Calculated properties

r2SCAN gives CsFeCrO4 (P63) a volumetric mass density of 3.98 g cm⁻³, an E_hull (compound itself excluded from the hull) of 78 meV/atom and an energy of cohesion of 4.85 eV atom⁻¹.
r2SCAN+rVV10 predicts that TiTaTe4 (P2/c) has a volumetric mass density of 7.47 g cm⁻³, an E_hull (compound itself excluded from the hull) of 20 meV/atom, an energy of cohesion of 4.49 eV atom⁻¹ and a Fermi-level density of states of 0.60 per eV per atom.
r2SCAN+rVV10 gives half-Heusler ThPtSn a volumetric mass density of 11.65 g cm⁻³, an E_hull (compound itself excluded from the hull) of -91 meV/atom and an energy of cohesion of 6.42 eV atom⁻¹.
r2SCAN+rVV10 predicts that Tl2IF (R-3m) has a volumetric mass density of 7.85 g cm⁻³ and an energy of cohesion of 3.00 eV atom⁻¹.
r2SCAN predicts that CuMgVO4 (Cmcm) has a volumetric mass density of 4.39 g cm⁻³, an E_hull (compound itself excluded from the hull) of 17 meV/atom and an energy of cohesion of 5.37 eV atom⁻¹.
PBEsol gives CaAl2Si2-type BaMg2As2 (P-3m1) a volumetric mass density of 4.211 g cm⁻³, a mean nearest-neighbour distance of 2.824 Å, a lattice parameter a of 4.466 Å, a unit-cell parameter c of 7.665 Å and an average of the 4 shortest interatomic distances from the Mg site of 2.705 Å.
r2SCAN gives Sc2OsPt (Fm-3m) a volumetric mass density of 11.70 g cm⁻³, an energy of cohesion of 6.38 eV atom⁻¹ and a Fermi-level density of states of 0.21 per eV per atom.
PBEsol gives ZnO (F-43m) a volumetric mass density of 5.705 g cm⁻³, a mean nearest-neighbour distance of 1.974 Å, a lattice parameter a of 4.559 Å and a shortest interatomic distance involving Zn of 1.974 Å. As measured, ZnO (F-43m) has a = 4.463 Å (zinc blende). As measured, ZnO (hexagonal, P63mc) has a density of 5.7 g/cm³ (293 K).
r2SCAN+rVV10 gives LiAlGeSe4 (I-4) a volumetric mass density of 4.03 g cm⁻³, an E_hull (compound itself excluded from the hull) of 12 meV/atom and an energy of cohesion of 3.72 eV atom⁻¹.
r2SCAN gives Ba2SrMoO6 (Fm-3m) a volumetric mass density of 5.79 g cm⁻³, an E_hull (compound itself excluded from the hull) of 24 meV/atom and an energy of cohesion of 5.70 eV atom⁻¹.
PBEsol gives VCr (Pm-3m) a volumetric mass density of 7.173 g cm⁻³, a mean nearest-neighbour distance of 2.492 Å, a mean bond length at the V site for 8-fold coordination of 2.492 Å and a mean bond length at the Cr site for 8-fold coordination of 2.492 Å.
r2SCAN predicts that Rb2CuTaS4 (Fddd) has a volumetric mass density of 3.95 g cm⁻³ and an energy of cohesion of 4.43 eV atom⁻¹.
r2SCAN+rVV10 gives NiAs-type CoSe (P63/mmc) a volumetric mass density of 7.42 g cm⁻³, an E_hull (compound itself excluded from the hull) of 66 meV/atom, an energy of cohesion of 4.08 eV atom⁻¹ and a Fermi-level density of states of 0.50 per eV per atom. As measured, it has a density of 7.65 g/cm³ (NiAs type) and a cohesive energy of 721 kJ/mol (heats of formation).
r2SCAN+rVV10 predicts that HgTaS2 (R-3m) has a volumetric mass density of 8.64 g cm⁻³, an E_hull (compound itself excluded from the hull) of 54 meV/atom, an energy of cohesion of 4.68 eV atom⁻¹ and a Fermi-level density of states of 0.41 per eV per atom.
r2SCAN gives LaRe4Al8 (I4/mmm) a volumetric mass density of 8.47 g cm⁻³, an energy of cohesion of 5.21 eV atom⁻¹ and a Fermi-level density of states of 0.34 per eV per atom.
r2SCAN predicts that YbIn2S4 (Cccm) has a volumetric mass density of 5.28 g cm⁻³, an E_hull (compound itself excluded from the hull) of 66 meV/atom and an energy of cohesion of 3.85 eV atom⁻¹. When YbIn2S4 (hexagonal) is measured, the density is 5.46 g/cm³ (single crystal, X-ray density).
r2SCAN predicts that KBa2Br5 (P2_1/c) has a volumetric mass density of 4.09 g cm⁻³, an E_hull (compound itself excluded from the hull) of 7 meV/atom and an energy of cohesion of 3.85 eV atom⁻¹.
r2SCAN gives La2CoGeO6 (P21/c) a volumetric mass density of 7.05 g cm⁻³ and an energy of cohesion of 6.07 eV atom⁻¹.
r2SCAN gives zirconia (P4_2/nmc) a volumetric mass density of 6.04 g cm⁻³ and an energy of cohesion of 7.51 eV atom⁻¹. In the lab, it shows a density of 6.1 g/cm³ (tetragonal, high-temperature form). In the lab, ZrO2 (monoclinic, P21/c) shows a cohesive energy of 7.562 eV per atom (0 K).
r2SCAN+rVV10 predicts that RbCoTe2 (P-1) has a volumetric mass density of 5.18 g cm⁻³ and an energy of cohesion of 3.20 eV atom⁻¹.
r2SCAN predicts that LaMoZn12 (Fm-3c) has a volumetric mass density of 7.39 g cm⁻³, an E_hull (compound itself excluded from the hull) of 178 meV/atom, an energy of cohesion of 2.01 eV atom⁻¹ and a Fermi-level density of states of 0.38 per eV per atom.
r2SCAN+rVV10 predicts that RbSbTe2 (Fd-3m) has a volumetric mass density of 5.22 g cm⁻³, an E_hull (compound itself excluded from the hull) of 45 meV/atom and an energy of cohesion of 2.72 eV atom⁻¹.
r2SCAN gives LiNbO3-type LiReO3 a volumetric mass density of 8.02 g cm⁻³, an energy of cohesion of 5.39 eV atom⁻¹ and a Fermi-level density of states of 0.33 per eV per atom.
r2SCAN+rVV10 gives lithium orthogermanate (Cmcm) a volumetric mass density of 3.22 g cm⁻³, an E_hull (compound itself excluded from the hull) of -33 meV/atom and an energy of cohesion of 4.62 eV atom⁻¹.
r2SCAN predicts that NpPt2Si2 (I4/mmm) has a volumetric mass density of 13.01 g cm⁻³, an E_hull (compound itself excluded from the hull) of 58 meV/atom, an energy of cohesion of 5.98 eV atom⁻¹ and a Fermi-level density of states of 0.66 per eV per atom.